Computed values

Within hybrid DFT (HSE06), CaO11Ta4 (space group P6_322, hexagonal) is found to have an optical permittivity ε_opt of 4.37, a refractive index of 2.09, a Δn of 0.054, a below-gap reflectance of 0.125 and an electronic polarisability of 26.0 Å³ per formula unit.
FeN2Na2 (space group Ibam, orthorhombic) was studied in DFT-PBEsol, where its heat of formation equals -0.1 eV per atom.
FeTiZn (space group I4mm, tetragonal) was studied in r2SCAN+SOC, where its μ₀M_spin equals 0.28 T.
Within r2SCAN+U, Nb2NiO6 (space group Pbcn, orthorhombic) is found to have a bulk/shear modulus ratio of 2.18, a longitudinal sound velocity of 6.91 km/s, a shear-wave speed cs of 3.69 km/s, an average acoustic velocity of 4.12 km/s, a Debye temperature TD of 548 K and a κph,min of 1.6 W/(m·K).
Within DFT (r2SCAN), Rb2Zn3O4 (space group C2/c) is found to have an effective electron mass at 10° to the [101] direction of 0.30 m₀ and an effective electron mass m*e (⊥ to that direction) of 0.32 m₀.
Within DFT-PBEsol, CaNi2O7Sn2 (space group I4/mmm, tetragonal) (remark: not the ground state) is found to have a net spin moment of 0.3 μB/atom.
corundum-type O3V2 (space group R-3c, rhombohedral) was studied in vdW-DF3-opt2, where its spin moment of vanadium equals 0.83 Bohr magnetons. Experimentally, it has an ordered moment of 1.2 μB (for V).
Within r2SCAN+U shifted to the HSE06 gap, FeMoO4 (space group P2/c, monoclinic) is found to have a calculated absorption onset relative to the band gap of 0.24 eV, a direct absorption onset at α = 10 μm⁻¹ of 2.98 eV, a direct optical absorption coefficient α at λ = 589 nm of 7.1 per μm and an ideal PCE at 0.5 μm absorber thickness (direct transitions only) of 24.2 %.
LiRbTe (space group P-6m2, hexagonal) was studied in DFT-PBEsol, where its heat of formation equals -1.0 eV per atom.
F3Ti (space group Cmmm, orthorhombic) was studied in r2SCAN+U, where its distance to the convex hull equals 19 meV per atom and its ρ equals 2.83 g/cm3. In the lab, F3Ti (R-3c) shows a density of 2.98 g/cm³.
Within r2SCAN, with a whole hole, Na2O3S (space group P-3, trigonal) (element: S, hole: whole) is found to have an energy of the first inflection in the sulfur K-edge XANES in the full core-hole (FCH) approximation of 2477.5 eV, a position of the first S K-edge XANES peak (full core hole) of 2478.0 eV, an absorption cross-section at the first S K-edge peak with a full core hole of 0.729 Mb and an energy of the strongest S K-edge peak (full core hole) of 2478.0 eV.
tetragonal Mo2B (101)/monoclinic Bi2Se3O10 (100) was studied in r2SCAN+rVV10, where its minimum atom–atom distance between film and substrate equals 1.39 Å and its interface dipole equals -1.89 eV.